r2SCAN gives the 193Ir Mössbauer spectrum of Sr2Ir3ZnSi4 (P-4m2) a mean isomer shift δ with respect to metallic iridium of 1.00 mm/s.